First-principles data

formula & symmetry & functional & remark & magnetic moment per formula unit [μB] \\
\hline
SbAsO4 & C2/c & r2SCAN+D4 & - & 0.00 \\
orthorhombic RuVO₄ & Cmmm, orthorhombic & DFT (r2SCAN) & - & 0.9 \\
cubic NbFe & Pm3̄m, cubic & DFT (r2SCAN) & - & 1.1 \\
rhombohedral Sc₃InO₆ & R3, rhombohedral & DFT (r2SCAN) & - & 0.00 \\
BiAsO4 & P21/m & DFT (PBEsol) & - & 0.00 \\
Ni2PtO4 & Cmmm & r2SCAN+U & - & 0.00 \\
rhombohedral Rb₄EuMg₃F₁₂ & R3̄m, rhombohedral & PBE+U & another spin order may be lower & 7.0 \\
triclinic Nb₂MoO₈ & P1, triclinic & DFT (r2SCAN) & - & 0.00 \\
trigonal Y₃SbAs₂ & P3̄m1, trigonal & DFT (r2SCAN) & - & 0.00 \\
tetragonal ThAsSe & P4/nmm, tetragonal & DFT (r2SCAN) & - & 0.00 \\
Li2RuCl6 & R-3 & DFT (PBEsol) & another spin order may be lower & 2.00 \\
orthorhombic CaBiO₂Br & Cmcm, orthorhombic & optB86b-vdW & - & 0.00 \\
tetragonal La₄Pd & I4/m, tetragonal & DFT (r2SCAN) & - & 0.00 \\
tetragonal ThRu₂Ge₂ & I4/mmm, tetragonal & rev-vdW-DF2 & - & 0.00 \\
UAs2 & P4/nmm & vdW-DF3-opt2 & in its own antiferromagnetic order & 0.00 \\
MgMnRh2 & Fm-3m & LDA (VWN) & not the ground state & 3.54 \\
Ti5Be2B8 & P2/m & DFT (r2SCAN) & - & 0.00 \\
monoclinic Co₂HfNb₄Se₁₂ & C2/m, monoclinic & r2SCAN+rVV10 & - & 0.62 \\
LiMn5Te6 & P-31m & DFT (r2SCAN) & - & 4.42 \\
Al2TiTe5 & C2/m & r2SCAN+rVV10 & the magnetic order is undecided & 0.00 \\
antifluorite Li₂S & - & DFT (r2SCAN) & - & 0.00 \\
rhombohedral Mn₅Te₆ & R3̄, rhombohedral & hybrid DFT (HSE06) & doubtful: it relaxed to a cell whose proportions differ from the given one's by over 8%; another spin order may be lower & 23.00 \\
trigonal BaSr₂FeSn₂O₉ & P3̄m1, trigonal & DFT (r2SCAN) & another spin order may be lower & 4.00 \\
tetragonal UMnSbN & P4/nmm, tetragonal & DFT (r2SCAN) & - & 0.00 \\
rhombohedral Cu₆InP₃ & R3m, rhombohedral & r2SCAN+rVV10 & - & 0.00 \\
rhombohedral Sc₄TeS₂ & R3̄m, rhombohedral & r2SCAN+rVV10 & - & 0.00 \\
monoclinic CdMnSe₂ & Pm, monoclinic & DFT (PBEsol) & - & 0.00 \\
cubic Sn₂MnReO₆ & Fm3̄m, cubic & DFT (PBEsol) & doubtful; another spin order may be lower & 1.65 \\
rhombohedral CaSb₂Te₄ & R3̄m, rhombohedral & DFT (r2SCAN) & - & 0.00 \\
monoclinic Cu₁₆Zn₈HfSi₇S₃₂ & Cm, monoclinic & r2SCANh & - & 0.00 \\
PdNiBi2 & Amm2 & DFT (PBE) & - & 0.00 \\
Ca7Si2Bi2 & R-3m & DFT (r2SCAN) & - & 0.00 \\